Calculated properties

## PdUSe6 [P-1]
r2SCAN+rVV10 results
states at Fermi level with spin-orbit coupling: 0.50 per eV per atom

## ordered Sn3AsTe0.5Se1.5 [C2/m]
r2SCAN+rVV10 results
states at Fermi level with spin-orbit coupling: 0.41 per eV per atom

## La2NiAuC [P4/mmm]
r2SCAN results
states at Fermi level with spin-orbit coupling: 0.79 per eV per atom

## HfAu6Zn [C2/m]
r2SCAN results
states at Fermi level with spin-orbit coupling: 0.31 per eV per atom

## BaAuSn2 [C2/c]
r2SCAN results
states at Fermi level with spin-orbit coupling: 0.36 per eV per atom

## Sr3La4Te8 [C2/m]
r2SCAN+rVV10 results
states at Fermi level with spin-orbit coupling: 0.34 per eV per atom

## YbCuSi [P63/mmc]
r2SCAN results
states at Fermi level with spin-orbit coupling: 2.17 per eV per atom

## TiIrGe [Pnma]
r2SCAN results
states at Fermi level with spin-orbit coupling: 0.77 per eV per atom

## SbTeSe4 [P2/m]
r2SCAN+rVV10 results
states at Fermi level with spin-orbit coupling: 0.39 per eV per atom

## ordered HgTe0.5Se0.5 [P-4m2]
r2SCAN+rVV10 results
states at Fermi level with spin-orbit coupling: 0.00 per eV per atom

## Ca2Mg3Pt2Ga [Cm]
r2SCAN results
states at Fermi level with spin-orbit coupling: 0.51 per eV per atom

## NiPd12Bi3 [P4/mmm]
r2SCAN results
states at Fermi level with spin-orbit coupling: 0.47 per eV per atom

## Ti4Ni15Sb [P4/mmm]
r2SCAN results
states at Fermi level with spin-orbit coupling: 0.34 per eV per atom

## V4W4Mo [I4/mmm]
r2SCAN results
states at Fermi level with spin-orbit coupling: 0.75 per eV per atom

## Mo5Pt3 [Cmmm]
r2SCAN results
states at Fermi level with spin-orbit coupling: 0.67 per eV per atom

## Sc3Ir4Zn [R-3m]
r2SCAN results
states at Fermi level with spin-orbit coupling: 0.35 per eV per atom
cohesive energy with spin-orbit coupling: 5.76 eV/atom